DFT results

r²SCAN run on Y2RuSn in P4/mmm finished: energy above hull = 108 meV/atom, cohesive energy = 5.01 eV/atom, states at Fermi level = 0.38 per eV per atom, unenhanced Sommerfeld coefficient = 3.56 mJ/(mol K²), density = 7.06 g/cm³, formation energy with spin-orbit coupling = -0.557 eV/atom
PBEsol+DMFT run on 1T-VS2 in P-3m1, -1.5% biaxial strain in the (10-10) plane finished: electronic heat capacity coefficient γ = 7.095 mJ/(mol K²)
r²SCAN run on Ti2Mn4Ga3C3 in C2/c finished: energy above hull = 78 meV/atom, cohesive energy = 4.86 eV/atom, states at Fermi level = 0.44 per eV per atom, unenhanced Sommerfeld coefficient = 12.5 mJ/(mol K²), density = 6.45 g/cm³
GGA-PBEsol run on Co-Pd-Al compound CoPd₂Al₃ in P3̄m1, No. 164 finished: mean linear thermal expansion coefficient at 300 K = 12.14 10⁻⁶/K, mean Grüneisen parameter at 300 K = 2.201, heat capacity at constant pressure at 300 K = 142.14 J/(mol K), entropy at 298.15 K = 179.64 J/(mol K)
r2SCAN, harmonic, at constant volume run on Ti2SnC MAX phase in P63/mmc finished: harmonic heat capacity at 298 K by r2SCAN = 81.2 J/(mol K)
r²SCAN run on V-Ni-Pt compound V₂NiPt₆ in Fmmm, No. 69 finished: energy above hull = 5 meV/atom, cohesive energy = 5.81 eV/atom, states at Fermi level = 0.67 per eV per atom, unenhanced Sommerfeld coefficient = 14.13 mJ/(mol K²), density = 17.18 g/cm³, formation energy with spin-orbit coupling = -0.457 eV/atom
r²SCAN run on Sc-Ag-Al compound Sc₁₂AgAl₃ in P4/mmm, No. 123 finished: energy above hull = 56 meV/atom, cohesive energy = 4.08 eV/atom, states at Fermi level = 0.91 per eV per atom, unenhanced Sommerfeld coefficient = 34.2 mJ/(mol K²), density = 3.45 g/cm³
r2SCAN+rVV10 run on cesium mercury selenide (Cs₂HgSe₂) in Pbam, No. 55 finished: isochoric heat capacity (50 K) = 85.5 J/(mol K), isochoric heat capacity (100 K) = 108.0 J/(mol K), isochoric heat capacity (200 K) = 119.5 J/(mol K), isochoric heat capacity (298 K) = 122.0 J/(mol K), isochoric heat capacity (600 K) = 124.0 J/(mol K), isochoric heat capacity (1000 K) = 124.5 J/(mol K)